{"compound": "TiPtZn", "space_group": "P4mm", "method": "DFT-r2SCAN", "volume of the unit cell (Z = 2) [Å³]": 89.13}
{"compound": "PrNdS2F2", "space_group": "P4mm", "method": "DFT-r2SCAN", "volume of the unit cell [Å³]": 109.4, "number of formula units Z": 1}
{"compound": "In3AsSb2", "space_group": "I-4m2", "method": "PBE+D3", "volume of the unit cell (12 atoms) [Å³]": 403.2, "volume per atom [Å³]": 33.60}
{"compound": "TaTiC2", "space_group": "P4/mmm", "method": "MACE-MPA-0 (machine-learned potential)", "volume of the unit cell (Z = 1) [Å³]": 42.69}